BaVAs2O8 in C2/m; CHGNet 0.3.0 (machine-learned potential); lowest optical phonon at the zone centre (negative if imaginary): 32.57 cm⁻¹
Rb3CdH5 in I4/mcm, +2.4% biaxial strain in the (001) plane, other dimensions held; r2SCAN; lowest optical phonon at the zone centre (negative if imaginary): 28.49 cm⁻¹; mean electronic relative permittivity: 2.847; long-wavelength refractive index (mean over directions): 1.687; birefringence (extraordinary less ordinary index): 0.022
ZrGeO4 in C2221; rigid-ion Morse (force field); lowest optical phonon at the zone centre (negative if imaginary): 33.20 cm⁻¹
Ba5Sb2OSe in P4/mmm; r2SCAN; lowest optical phonon at the zone centre (negative if imaginary): -63.47 cm⁻¹
SnBa3S4 in Pmm2; PBEsol; lowest optical phonon at the zone centre (negative if imaginary): 36.90 cm⁻¹
NiPd7 in Fm-3m; EAM (force field); lowest optical phonon at the zone centre (negative if imaginary): 75.77 cm⁻¹
Zn5MgO6 in P-3m1, at 3 GPa; r2SCAN+D3(BJ)-ATM; lowest optical phonon at the zone centre (negative if imaginary): 72.26 cm⁻¹; mean electronic relative permittivity: 4.343; long-wavelength refractive index (mean over directions): 2.084; birefringence (extraordinary less ordinary index): -0.018
BaMgZn2 in Fm-3m; MACE-MPA-0 (machine-learned potential); lowest optical phonon at the zone centre (negative if imaginary): 70.11 cm⁻¹
Hf4ON in Cmmm; PBEsol; lowest optical phonon at the zone centre (negative if imaginary): -29.48 cm⁻¹
Cu2Si in P-62m; AM05; lowest optical phonon at the zone centre (negative if imaginary): 106.7 cm⁻¹
NiRh5 in P4/mmm, +2% uniaxial strain along [001]; PBEsol; lowest optical phonon at the zone centre (negative if imaginary): 95.43 cm⁻¹
In2CoSc3 in P4/mmm; PBEsol; lowest optical phonon at the zone centre (negative if imaginary): 75.25 cm⁻¹
PbIn2SrCl6 in R3, on the lattice of CaIn2PbCl6; r2SCAN; lowest optical phonon at the zone centre (negative if imaginary): 39.52 cm⁻¹; mean electronic relative permittivity: 3.591; long-wavelength refractive index (mean over directions): 1.895; birefringence (extraordinary less ordinary index): -0.035
WGe in P4/nmm; HSE06; lowest optical phonon at the zone centre (negative if imaginary): 148.0 cm⁻¹
Zn2HgCdTe4 in Cm, -1% uniaxial strain along [100]; HSE06; lowest optical phonon at the zone centre (negative if imaginary): 27.15 cm⁻¹
SnCdCuAgSe4 in I-4; PET-OMat-S (machine-learned potential); lowest optical phonon at the zone centre (negative if imaginary): 34.43 cm⁻¹; mean lattice thermal conductivity at 300 K: 1.805 W/(m K); lattice thermal conductivity across the c axis at 300 K: 1.906 W/(m K); lattice thermal conductivity along the c axis at 300 K: 1.603 W/(m K); mean lattice thermal conductivity at 300 K with a single isotope of each element: 1.813 W/(m K)